DFT results

At the r2SCAN+U level, alpha-cobalt pyrophosphate (P2_1/c) shows a highest magnetic moment on any atom of 2.65 μ_B, a saturation magnetisation μ_0M_s of 0.00 T and an energy advantage of parallel spin alignment over the best alternative arrangement of -3 meV per magnetic atom.

According to r2SCAN+U, Ti2VO5 (titanium vanadium oxide) (Cm) has an E_form of -3.02 eV/atom.

At the BEEF-vdW level, V2SnPt2Te10 (vanadium tin platinum telluride) (Cm) shows a DOS near EF (about ±0.4 eV) of 0.556 states/eV per atom, a spin polarization near the Fermi level of 30.63 % and a maximum site-projected spin moment of 1.824 μ_B.

At the r2SCAN+rVV10 level, Li2SiS3 (Cmc2_1) shows a volume per atom of 19.3 Å³/atom.

According to perturbation theory (r2SCAN), Ag2AuGe5P6 (I-42m) (temperature: 900, bands: hse06, carriers: electrons, doping: 19) has an electronic contribution to the dielectric constant as entered in AMSET of 17.4.

At the r2SCAN level, CsAlH4 (Pnma) shows a static εr of 6.1.

At the r2SCAN+rVV10 with HSE06 band edges level, Ag(001) in contact with MgTiO3(0001) shows an electron barrier height of 2.09 eV.

According to r2SCAN, Ca3Pt2P4 (C2/m) (remark: metallic, and in good metals electrons carry most of the heat) has a Pugh's ductility index (B/G) of 1.80, a compressional wave velocity of 5.17 km s⁻¹, a shear wave velocity of 2.92 km s⁻¹, an average sound velocity of 3.25 km s⁻¹, a θ_Debye of 360 K and a lower limit of lattice thermal conductivity of 0.85 W/(m K).

According to r2SCAN+rVV10 with HSE06 band edges, Fd-3m Ge(100) grown on Fd-3m Si(100), lattice match 2 (remark: this method missed its lab check) has a conduction band offset of the film with respect to the substrate of 0.38 eV. Experimentally, the interface of Si with Ge has a conduction band offset of 0.15 eV (in size, n-N heterojunction, current-voltage).

At the r2SCAN+rVV10 level, the (001) surface of Sr2Sc2Sn2O (I4/mmm) shows an E_surf of 0.49 J/m2.

At the r2SCAN+rVV10 level, Rh(001) in contact with NbN(110) shows a work of separation W_sep of 4.47 J/m2, a Wad (capped at 2γ_metal) of 4.47 J/m2, a θc of 63.0 deg and an interfacial separation of 1.91 Å.

According to r2SCAN+rVV10, La3Bi2S (P-3m1) has a La 5d orbital occupancy per atom of 2.0, a La 4f orbital occupancy per atom of 0.2, a centre of gravity of the occupied La 4f states with respect to the Fermi energy of -1.77 eV, a Bi 6s orbital occupancy per atom of 1.6, a centre of gravity of the occupied Bi 6s states with respect to the Fermi energy of -10.58 eV and a Bi 6p orbital occupancy per atom of 3.7.

At the r2SCAN+U level, CaLaCrTiO6 (Pc) shows a 1D u_rms(Ca) at 298 K of 0.084 Å, a 1D u_rms(La) at 298 K of 0.071 Å, a 1D u_rms(Cr) at 298 K of 0.053 Å, a 1D u_rms(Ti) at 298 K of 0.059 Å and a 1D u_rms(O) at 298 K of 0.078 Å.

According to LDA, TlBi2 intermetallic (P6/mmm) has a volume per atom of 30.2 Å³/atom.

According to r2SCAN, MgPt6Cu intermetallic (Fm-3m) has a first-neighbor distance r(Mg–Pt) of 2.76 Å and a first-neighbor distance r(Pt–Cu) of 2.76 Å.

According to r2SCAN+rVV10, LiPaSnSe4 (lithium protactinium tin selenide) (Imma) has a first-neighbor distance r(Li–Se) of 2.63 Å, a first-neighbor distance r(Pa–Se) of 2.71 Å and a first-neighbor distance r(Sn–Se) of 2.94 Å.

At the r2SCAN+rVV10 level, MgZnSe2 (magnesium zinc selenide) (Pnma) shows a me* along b of 0.21 m0, an electron effective mass along a of 0.22 m0 and a me* along c of 0.24 m0.

At the r2SCAN+U+rVV10 level, CsNiInCl6 (P312) shows a volume per atom of 30.5 Å³/atom.

According to r2SCAN, Sc4Ta2Ga3C3 (scandium tantalum gallium carbide) (C2/c) has a plasma frequency of 2.70 eV, a Fermi-surface rms average of vF of 3.53 ×10⁵ m/s, a λ × ρ0 of 24.5 ×10⁻¹⁶ Ω m², a minimum plasma frequency of 1.53 eV, a plasma frequency along the direction where it is highest of 3.19 eV and a ρλ product along the best axis of 17.8 ×10⁻¹⁶ Ω m².

At the r2SCAN level, MgCdS2 (magnesium cadmium sulfide) (R-3m) shows an average phonon frequency of the Mg atoms of 209 1/cm, an average phonon frequency of the Cd atoms of 95 1/cm and an average phonon frequency of the S atoms of 211 1/cm.

At the r2SCAN+rVV10 level, RbKZn2Br6 (rubidium potassium zinc bromide) (C2/c) shows a Vzz at the Rb nucleus of -1.89 ×10²¹ V/m², an EFG asymmetry (Rb) of 0.26, a Rb quadrupolar coupling magnitude of 6.10 MHz, a Rb NQR frequency ν_NQR (highest line) of 3.08 MHz, a Vzz at the K nucleus of 1.90 ×10²¹ V/m² and an EFG asymmetry (K) of 0.74.

At the r2SCAN+rVV10 level, CsRbCu2ZrSe4 (P2) shows a Zr 4d orbital occupancy per atom of 3.0, a Se 4p orbital occupancy per atom of 4.8 and an occupied Se 4p band center relative to the valence band maximum of -2.48 eV.

At the r2SCAN level, Ca2Pd2Ga intermetallic (Fdd2) shows a modulus of elasticity in shear of 26 GPa and a Young modulus of 69 GPa.

At the r2SCAN level, MgZrO3 (R3c) (remark: signs depend on the cell's orientation) shows an electronic part of the linear electro-optic coefficient r33 of 2.08 pm/V, an electronic part of the linear electro-optic coefficient r22 of -0.50 pm/V, an electronic part of the linear electro-optic coefficient r51 of -0.16 pm/V and an electronic part of the linear electro-optic coefficient r13 of -0.16 pm/V.